Computed values

DFT (r2SCAN) predicts that ScIrTe [F-43m, #216] has a G-modulus of 61.4 GPa, a Young's modulus E of 160 GPa, a Poisson's ratio ν of 0.30, a density of 9.68 g/cm^3, a bulk modulus of elasticity of 133 GPa and a universal anisotropy index A^U of 0.01.